Computed values

Q: What does r²SCAN+SOC give for CsAgAsCl6 (C2)?
A: The unit cell volume (18 atoms) is 609.4 Å³ and the volume per atom is 33.86 Å³.

Task: estimate the r2SCAN meta-GGA result for MnFe$_2$B (#82).
Answer: unit cell volume 326.7 Å³ and number of formula units Z 8

Q: What does HSE06 hybrid DFT give for Ca$_2$Ga$_2$Se$_2$S$_3$ (#164)?
A: The unit cell volume is 229.0 Å³ and the number of atoms in the cell is 9.

Task: estimate the r2SCAN meta-GGA result for LaThNiCuSi2 (P3m1).
Answer: unit cell volume 122.8 Å³ and number of atoms in the cell 6